Simulation summary

triclinic Fe15O16 (P-1)
functional: r²SCAN+U
compression modulus: 156 GPa